r²SCAN+rVV10 predicts that monoclinic BiBa6P2Br3 (C2/m) has a cell volume of 931.4 Å³ and a number of atoms in the cell of 24.

DFT (r2SCAN) gives ScVCrSn (F-43m) a cell volume (Z = 4) of 290.1 Å³.

r²SCAN+rVV10 gives orthorhombic AgLa5Te4 (Immm) a cell volume of 665.0 Å³ and a number of atoms in the cell of 20.

DFT (r2SCAN) predicts that tetragonal In8MgLi2 (P4/mmm) has a cell volume of 263.7 Å³, a number of formula units Z of 1 and a volume per atom of 23.97 Å³.

DFT (r2SCAN) gives KYb3N (P63/mmc) a cell volume of 344.4 Å³ and a number of atoms in the cell of 10.

rev-vdW-DF2 gives rhombohedral WO2 (R3m) a cell volume (hexagonal axes) of 104.1 Å³ and a number of atoms in the cell of 9.

DFT (PBEsol) gives RhBe (Pm-3m) a cell volume of 20.86 Å³, a number of formula units Z of 1 and a volume per atom of 10.43 Å³.

SevenNet-l3i5 (machine-learned potential) gives rhombohedral Zn4Cd3O7 (R3m) a cell volume (hexagonal axes, Z = 3) of 599.8 Å³ and a volume per atom of 14.28 Å³.

DFT (r2SCAN) predicts that CsSn2O3F3 (F-43m) has a cell volume of 1209 Å³ and a number of formula units Z of 8.

PET-OMat-S (machine-learned potential) predicts that hexagonal Fe2P has a cell volume of 98.60 Å³ and a number of formula units Z of 3.

r²SCANh gives CaMgV2O7 (C2) a cell volume of 288.1 Å³ and a number of formula units Z of 2.

DFT (PBEsol) gives tetragonal Li3Br2I (I4/mmm) a cell volume of 263.8 Å³, a number of atoms in the cell of 12 and a volume per atom of 21.98 Å³.

DFT (PBEsol) predicts that rhombohedral TiHfCN (R3m) has a cell volume (hexagonal axes) of 128.9 Å³, a number of formula units Z of 3 and a volume per atom of 10.74 Å³.

Stillinger-Weber (force field) predicts that trigonal Zn2HgSSe2 (P3m1) has a cell volume (Z = 1) of 140.8 Å³.

DFT (PBEsol) predicts that orthorhombic CoCr (Pmma) has a cell volume of 41.68 Å³ and a number of formula units Z of 2.

DFT (r2SCAN) predicts that tetragonal GaCoMn2 (P4mm) has a cell volume of 51.65 Å³, a number of formula units Z of 1 and a volume per atom of 12.91 Å³.

r²SCAN+rVV10 predicts that trigonal Ac4O5S (P-3m1) has a cell volume (Z = 1) of 199.2 Å³.

DFT (r2SCAN) predicts that Sc4GeSiC (Cmcm) has a cell volume of 528.4 Å³ and a number of atoms in the cell of 28.

r²SCAN+U gives rutile-type VF2 a cell volume of 75.06 Å³, a number of formula units Z of 2 and a volume per atom of 12.51 Å³.

MACE-MPA-0 (machine-learned potential) predicts that orthorhombic Ni4PdAuMn2 (Pmmm) has a cell volume (8 atoms) of 104.8 Å³.

DFT (PBE) gives tetragonal CuPt (P4/mmm) a cell volume of 28.03 Å³ and a number of atoms in the cell of 2.

r²SCANh gives rhombohedral Rb2WO8 (R-3c) a cell volume (hexagonal axes) of 3243 Å³ and a number of atoms in the cell of 198.

r²SCAN+U gives hexagonal Np3K5O12 (P-62m) a cell volume (Z = 1) of 343.6 Å³.

DFT (PBEsol) predicts that trigonal Sn3Ag5Ni4 (P3m1) has a cell volume (12 atoms) of 187.1 Å³.